Computed values

crystal, symmetry, method, remark, result
MoBr4 (molybdenum tetrabromide), C2/m, PBEsol+DMFT, -, electronic heat capacity coefficient γ 24.335 mJ/(mol K²)
HfCu6Al, Pmm2, DFT (r2SCAN), -, energy above hull 84 meV/atom; cohesive energy 4.28 eV/atom; states at Fermi level 0.37 per eV per atom; unenhanced Sommerfeld coefficient 7.04 mJ/(mol K²); density 9.37 g/cm³; formation energy with spin-orbit coupling -0.120 eV/atom
amorphous 90.7TiO2–9.3Bi2O3 (mol%), -, r2SCAN+rVV10, a learned potential made the glass, vibrational entropy at 300 K 2.27 k_B per atom; zero-point energy 70.5 meV/atom
BaCoZnGa2, P4/mmm, DFT (r2SCAN), -, energy above hull 89 meV/atom; cohesive energy 3.07 eV/atom; states at Fermi level 0.30 per eV per atom; unenhanced Sommerfeld coefficient 3.55 mJ/(mol K²); density 6.43 g/cm³
Cd4S3O, Cm, DFT-PBEsol, -, mean linear thermal expansion coefficient at 300 K 2.254 10⁻⁶/K; mean Grüneisen parameter at 300 K 0.258; heat capacity at constant pressure at 300 K 182.80 J/(mol K); entropy at 298.15 K 283.60 J/(mol K)
InTa3N6, C2/m, "PET-MAD, harmonic, at constant volume, on a structure that the potential relaxed and DFT didn't", -, harmonic heat capacity at 298 K by a learned potential 184 J/(mol K)
La3AuAl3, C2/m, DFT (r2SCAN), -, energy above hull 60 meV/atom; cohesive energy 4.28 eV/atom; states at Fermi level 0.69 per eV per atom; unenhanced Sommerfeld coefficient 11.48 mJ/(mol K²); density 6.12 g/cm³; formation energy with spin-orbit coupling -0.576 eV/atom
TiTe2 (titanium ditelluride), P6_3mc, PBEsol+DMFT, -, electronic heat capacity coefficient γ 4.620 mJ/(mol K²)
MgHf4Pd15, P4/mmm, DFT (r2SCAN), -, energy above hull 0.0 meV/atom; cohesive energy 5.25 eV/atom; states at Fermi level 0.21 per eV per atom; unenhanced Sommerfeld coefficient 10.0 mJ/(mol K²); density 12.36 g/cm³; formation energy with spin-orbit coupling -0.819 eV/atom
Y3NiSn3, C2/m, "r2SCAN+rVV10, harmonic, at constant volume", -, harmonic heat capacity at 298 K by r2SCAN 168.0 J/(mol K)
Sc5Bi4Se, I4/mmm, r2SCAN+rVV10, -, energy above hull 40 meV/atom; cohesive energy 4.42 eV/atom; states at Fermi level 0.28 per eV per atom; unenhanced Sommerfeld coefficient 6.6 mJ/(mol K²); density 7.42 g/cm³; formation energy with spin-orbit coupling -1.009 eV/atom
Ca3ScRhO6, R-3c, DFT (r2SCAN), -, isochoric heat capacity (50 K) 22 J/(mol K); isochoric heat capacity (100 K) 87 J/(mol K); isochoric heat capacity (200 K) 176 J/(mol K); isochoric heat capacity (298 K) 219 J/(mol K); isochoric heat capacity (600 K) 257 J/(mol K); isochoric heat capacity (1000 K) 268 J/(mol K)